## CdSn3Se2Te2 (R3m)
HSE06 results
calculated smallest direct gap: 0.357 eV